Calculated properties

Task: estimate the r2SCAN result for the (010) surface of Zn5Fe5GaGeS16 (P1) (remark: may be polar).
Answer: surface energy 0.31 J/m²

Task: estimate the r2SCAN+U result for LiMnVF7 (Cc).
Answer: net moment 0.00 μB per atom